First-principles data

KNaSmNbO5 (No. 129) (at 300 K) was studied in r²SCAN, where its phononic part of the thermal conductivity equals 2.9 W m-1 K-1, its isotopically pure lattice thermal conductivity equals 2.9 W m-1 K-1, its lattice thermal conductivity κ_L for 100 nm grains equals 2.1 W m-1 K-1, its phononic thermal diffusivity equals 1.3 mm²/s, its C_V equals 2.26 MJ/(m³ K) and its heat-capacity-weighted anharmonic phonon linewidth as a percentage of frequency equals 4.7.
Within r2SCAN+rVV10, Sr3TaP3O (Pnma) is found to have a r.m.s. amplitude of vibration of phosphorus parallel to the a axis at 298 K of 0.101 angstrom, a √⟨u_b²⟩ of P at 298 K of 0.097 angstrom, a u_rms,∥c(P, 298 K) of 0.101 angstrom, a r.m.s. amplitude of vibration of oxygen parallel to the a axis at 298 K of 0.085 angstrom, a √⟨u_b²⟩ of O at 298 K of 0.094 angstrom and a u_rms,∥c(O, 298 K) of 0.099 angstrom.
Within r²SCAN, PtB (No. 164) is found to have a zz component of the B electric-field-gradient tensor in its principal axis system of -0.58 ×10²¹ V/m², a B quadrupolar asymmetry parameter η_Q of 0.00, an absolute value of the nuclear quadrupole coupling constant of boron of 0.565 MHz and a position of the highest-frequency peak in the boron NQR spectrum of 0.283 MHz.
Within r2SCAN+U, Y3VO5(OH)3 (No. 11) (at 300 K) is found to have a frequency at 50% cumulative lattice thermal conductivity for 100 nm grains of 71 cm⁻¹.
Within r2SCAN+U+rVV10 shifted to the HSE06 gap, Mn5SnO12 (No. 12) is found to have a long-wavelength refractive index of 2.42, a high-frequency dielectric constant of 5.88, an index of refraction n for 589 nm light of 2.58, a long-wavelength birefringence of 0.484, an optical anisotropy Δn (589 nm) of 0.564 and an Abbe coefficient of 12.
Within r²SCAN, La2Ga3Al3 (No. 187) is found to have an absolute value of the nuclear quadrupole coupling constant of aluminum of 3.22 MHz and a position of the highest-frequency peak in the aluminum NQR spectrum of 0.926 MHz.
rock salt SrS was studied in r²SCAN, where its magnetic moment equals 0.00 μB per atom.
Within r2SCAN+rVV10, K3La3TiS8 (R-3m) is found to have an energy separation between the two highest valence bands of 0.00 eV.